Computed values

triclinic Zn2P2S6 [P-1, no. 2] by r2SCAN+rVV10 => Pugh's ductility index (B/G) 1.78, longitudinal sound velocity 3.93 km s⁻¹, shear wave velocity 2.23 km s⁻¹, average elastic wave velocity v_m 2.48 km s⁻¹, Debye temperature (Θ_D) 267 K, minimum lattice thermal conductivity 0.61 W m-1 K-1
tetragonal AgZn2GaS4 [I-42m, no. 121], at a temperature of 600 K by r2SCAN meta-GGA => lattice thermal conductivity along the a axis 2.1 W m-1 K-1, lattice thermal conductivity κ_l in the b direction 2.1 W m-1 K-1, lattice thermal conductivity along the c axis 1.8 W m-1 K-1
ScVCo [Imma] by r2SCAN meta-GGA => spectral extent of optical hyperbolicity 0.00 eV, average interband ε₂ between 800 and 2500 nm 45
rhombohedral MgHfO3 [R-3, no. 148] by DFT-LDA => conduction-band effective mass 1.97 mₑ
monoclinic KNd3Te8 [P21/c, no. 14] by r2SCAN+rVV10 (remark: 4f levels left out) => energy above hull (E_hull) 0.0 meV per atom, crystallographic density D_x 6.23 g/cm³, E_form (SOC) -1.333 eV/atom
rhombohedral In6WO12 [R-3, no. 148], conduction-band electrons by r2SCAN + spin-orbit coupling => S (900 K, doping 1e+18 cm⁻³) -471 μV/K, S (900 K, doping 1e+19 cm⁻³) -277 μV/K, S (900 K, doping 1e+20 cm⁻³) -108 μV/K
hexagonal Co3GaGe2 [P6/mmm, no. 191], (10-10) slab, terminated by half a layer of CoGa, with Ge beneath by r2SCAN meta-GGA => mean in-plane tensile surface stress 0.8 N/m
amorphous Sn45Zn21Ga20Zr14 oxide by r2SCAN+rVV10 (remark: a learned potential made the glass) => average Born effective charge of Ga 3.07 e, average Born effective charge of O -2.15 e, average Born effective charge of Sn 4.11 e, average Born effective charge of Zn 2.24 e, average Born effective charge of Zr 5.02 e